First-principles data

* In3Si23 (space group Pm-3n, No. 223): DFT (r2SCAN) E_f 0.1 eV atom⁻¹